Computed values

compound	symmetry	case	method	average nearest-neighbor distance ⟨d_NN⟩ [Å]	shortest Te nearest-neighbour distance [Å]	maximum first-shell bond length around tellurium [Å]
rock-salt CaTe	Fm-3m	-3% biaxial strain in the (111) plane, other dimensions held	DFT-PBEsol	3.083	3.083	3.083